Simulation summary

We ran HSE06 on a (110) film of Zr2NbIn (about 12 Å thick, with Sn for the outermost In) and found that its work function is 4.4 eV. We ran r²SCAN on the (10-14) surface of SnAg4P10 (space group R3m) (terminated by 3 P, with Sn beneath) and found that its work function is 4.7 eV. When the (011) surface of Ga3PtY4 (space group Imm2) (Y-terminated, with Pt beneath) is calculated with r²SCAN, the work function is 2.8 eV. When the (100) surface of Fe2LaPN (space group Cmcm) (5.6 Å thick) is calculated with r²SCAN+rVV10, the work function is 3.7 eV. We ran r²SCAN on the (210) surface of NbCoAs (space group Pnma) and found that its work function is 4.3 eV. When a (110)-oriented film of IrMoTaTi (≈9-Å-thick layer) is calculated with r²SCAN, the work function is 4.6 eV. We ran r²SCAN on the (10-10) surface of Zn3Pd2Sc (space group P6/mmm) (terminated by a half-occupied layer of Pd, with 2 Zn beneath) and found that its work function is 4.3 eV. We ran GGA-PBEsol on the (110) surface of InRh2Nb2Sb (space group I-42d) (8.7 Å thick) and found that its work function is 4.3 eV. We ran r²SCAN on the (010) surface of CoMg2Y (space group P-1) (Y-terminated, with MgCo beneath) and found that its work function is 3.2 eV. We ran GGA-PBEsol on the (100) surface of FeNi3 (space group P4/nmm) (3.7 Å thick) and found that its work function is 4.5 eV. We ran r²SCAN on the (210) surface of PtErSi (space group Pnma) and found that its work function is 3.9 eV. When the (0001) surface of Fe6HfGe6 (space group P6/mmm) is calculated with r²SCAN, the work function is 5.1 eV. When the (001) surface of Pd5La2Si2 (space group P4/mmm) is calculated with r²SCAN, the work function is 2.5 eV. We ran r²SCAN on the (100) surface of YRuB2 (space group Pnma) (ending in Y over 2 B) and found that its work function is 2.7 eV. We ran HSE06 on the (100) surface of Zn4Pt2Ba (space group P42/mnm) (11.8 Å thick) and found that its work function is 3.7 eV. We ran r²SCAN on the (110) surface of CuAl4 (space group I4/mmm) (8.0 Å film) and found that its work function is 4.5 eV. When the (111) surface of B20 MnSi (space group P213) (ending in Si over 3 Mn) is calculated with r²SCAN, the work function is 4.8 eV. We ran r²SCAN on the (10-10) surface of Ca5V3O12(O2) (space group P63/m) (ending in CaO2 over Ca2O3) and found that its work function is 4.8 eV. We ran r²SCAN on the (10-1) surface of Pt2LaGe2 (space group P21/c) (terminated by a half-occupied layer of Pt, with Pt, LaGe, Ge, Ge, LaGe, Pt, 2 Pt and Pt beneath) and found that its work function is 4.1 eV. When the (111) surface of Rh3SmC (space group Pm-3m) (C-terminated, with SmRh3 beneath) is calculated with r²SCAN, the work function is 4.1 eV. When the (11-20) surface of Ni2CoRu (space group P-6m2) (7.6 Å thick) is calculated with HSE06 (remark: doubtful: the run may have ended in a false, metastable or unconverged electronic or spin state), the work function is 4.1 eV. We ran HSE06 on a (0001) film of Pt3Ag2 (about 12 Å thick) (remark: doubtful) and found that its work function is 5.8 eV. When a 2D slab of MoTiZr2Se8 (space group C2/m) (2-layer) is calculated with r²SCAN, the work function is 5.4 eV. We ran r²SCAN on the (112) surface of Rh2CoSn (space group I4/mmm) (ending in Rh2CoSn over Rh2CoSn) and found that its work function is 4.7 eV. When the (0001) surface of Zr5CN4 (space group R-3m) (terminated by a half-occupied layer of Zr, with N, Zr, N and Zr beneath) is calculated with r²SCAN, the work function is 3.8 eV. When the (101) surface of Cu4Ti3 (space group I4/mmm) (terminated by a half-occupied layer of Ti, with Cu and Ti beneath) is calculated with r²SCAN, the work function is 3.7 eV. When the (221) surface of AgCd (space group Pm-3m) is calculated with r²SCAN, the work function is 4.1 eV. We ran r²SCAN+rVV10 on the (11-20) surface of LaScNi2Si2 (space group P-3m1) (4.1 Å film) and found that its work function is 3.5 eV. When the (101) surface of RhFeLaGe2 (space group I-4m2) (Fe-terminated, with Ge beneath) is calculated with r²SCAN, the work function is 4.3 eV. When the (102) surface of In4Rb (space group I4/mmm) is calculated with r²SCAN, the work function is 3.3 eV. When the (100) surface of IrFe7 (space group P4/mmm) (Fe3Ir-terminated, with 4 Fe beneath) is calculated with r²SCAN, the work function is 4.9 eV. We ran HSE06 on the (010) surface of Ru2BaGe2 (space group Fddd) (15.7 Å thick) and found that its work function is 3.8 eV.